Computed values

Pb2ScNbO6 (space group Pmm2) by DFT (r2SCAN) → unit-cell volume (Z = 1) 139.3 Å³
NbRhPdCu (space group I-4m2) by DFT (r2SCAN) → unit-cell volume (8 atoms) 114.9 Å³
CuAl3 (space group C2/m) by PET-MAD-S 1.6 (machine-learned potential) → unit-cell volume (Z = 2) 116.8 Å³
Zn3HgSeSTe2 (space group P3m1) by DFT-PBEsol → unit-cell volume 206.7 Å³, number of formula units Z 1
ScMgPS (space group Pnma) by r²SCAN+rVV10 → unit-cell volume (16 atoms) 297.6 Å³
Cu4CdHgBr8 (space group Amm2) by DFT (r2SCAN) → unit-cell volume (28 atoms) 765.1 Å³
I2O5 (space group P2_1/c) by MACE-MPA-0 (machine-learned potential) → unit-cell volume 469.8 Å³, number of atoms in the cell 28
Ra2ZrSe4 (space group I4/mmm) by r²SCAN+rVV10 → unit-cell volume 453.7 Å³, number of formula units Z 2
Cu2HgGeTe4 (space group I-4) by r²SCAN+rVV10 → unit-cell volume (16 atoms) 452.0 Å³
Zr3AlN (space group Cmcm) by hybrid DFT (HSE06) → unit-cell volume (20 atoms) 346.5 Å³
GaInNAs (space group Pmn2_1) by hybrid DFT (HSE06) → unit-cell volume 149.7 Å³, number of formula units Z 2, volume per atom 18.71 Å³
NaCu2O2 (space group C2/m) by r²SCAN+U → unit-cell volume 233.6 Å³, number of atoms in the cell 20
PbHgSSe (space group P3m1) by MS-B86bl → unit-cell volume 132.7 Å³, number of atoms in the cell 4, volume per atom 33.17 Å³
Zn4Hg2S5Se (space group P3m1) by DFT (r2SCAN) → unit-cell volume (Z = 1) 265.0 Å³
LiSbS2 (space group C2/m) by r²SCAN+D4 → unit-cell volume 352.6 Å³, number of formula units Z 4
B5PAs2Sb2 (space group Imm2) by DFT (r2SCAN) → unit-cell volume 297.4 Å³, number of formula units Z 2
PtCo2Al6 (space group P4/mmm) by EAM (force field) → unit-cell volume (9 atoms) 153.8 Å³
Sn2HfPbO6 (space group P4mm) by DFT-PBEsol → unit-cell volume (10 atoms) 138.3 Å³, volume per atom 13.83 Å³
PbTiO3 (space group I4/mcm) by WC → unit-cell volume 243.0 Å³, number of atoms in the cell 20
Cu6Al19S32 (space group P-42m) by DFT (r2SCAN) → unit-cell volume 1143 Å³, number of atoms in the cell 57
GeO2 (space group I4/mmm) by MACE-MPA-0 (machine-learned potential) → unit-cell volume 344.8 Å³, number of atoms in the cell 24
TaWVC3 (space group R3) by DFT (LDA) → unit-cell volume (hexagonal axes) 182.3 Å³, number of formula units Z 3
Ba4Zn3 (space group R-3m) by DFT (r2SCAN) → unit-cell volume (hexagonal axes) 818.0 Å³, number of formula units Z 3, volume per atom 38.95 Å³
hexagonal Na3P by PET-OMat-S (machine-learned potential) → unit-cell volume (Z = 2) 189.1 Å³, volume per atom 23.64 Å³